Calculated properties

r2SCAN+rVV10 predicts that Sc₂Au₃P₄ (P2₁/c, No. 14) has a net moment of 0.00 μB/formula unit. r2SCAN gives CuScSnS₃ (Cmc2₁, No. 36) a net moment of 0.00 μB/formula unit.